Calculated properties

Formula; Space group; Functional; Result
LaPbO2Cl; P21/m, No. 11; r2SCAN; volume of the conventional unit cell (10 atoms) 227.2 Å³
Cs4B9Se9; P-1, No. 2; r2SCAN+rVV10; volume of the conventional unit cell (44 atoms) 1148 Å³
intermetallic MgZrZn; P4/nmm, No. 129; BEEF-vdW; "volume of the conventional unit cell 119.9 Å³; number of formula units Z 2"
Cs2SCl6; Fm-3m, No. 225; PET-OMAD-S (machine-learned potential); "volume of the conventional unit cell 1052 Å³; number of formula units Z 4"
niobium indium aluminum carbide Nb4InAlC2; P-6m2, No. 187; PBEsol; "volume of the conventional unit cell 119.4 Å³; number of formula units Z 1"
intermetallic YCu5Zn7; Imm2, No. 44; r2SCAN; volume of the conventional unit cell (26 atoms) 365.6 Å³
intermetallic ZrRu2Sn; Fm-3m, No. 225; PBEsol; volume of the conventional unit cell (16 atoms) 261.8 Å³
Tb; P63/mmc, No. 194; r2SCAN; volume of the conventional unit cell (6 atoms) 194.0 Å³
melilite-type Ba2ZnGe2O7; -; PBEsol; "volume of the conventional unit cell (24 atoms) 389.3 Å³; volume per atom 16.22 Å³"
SbF3; C2, No. 5; HSE06+D3; "volume of the conventional unit cell (16 atoms) 287.5 Å³; volume per atom 17.97 Å³"
LuMgIn; P-62m; PBE; "volume of the conventional unit cell 221.3 Å³; number of atoms in the cell 9; volume per atom 24.59 Å³"
KSbS2; P1, No. 1; r2SCAN; "volume of the conventional unit cell 730.3 Å³; number of formula units Z 6"
intermetallic Ba2Rh2Zn; Immm, No. 71; PBEsol; volume of the conventional unit cell (Z = 2) 234.2 Å³
Li4Ba2GeSi; Pmm2, No. 25; r2SCAN; volume of the conventional unit cell (8 atoms) 199.2 Å³
intermetallic Mg2Rh3Ga2; C2/m, No. 12; r2SCAN; volume of the conventional unit cell (Z = 2) 215.3 Å³
intermetallic CePd4Al4; P4/nmm, No. 129; r2SCAN; "volume of the conventional unit cell 306.7 Å³; number of formula units Z 2"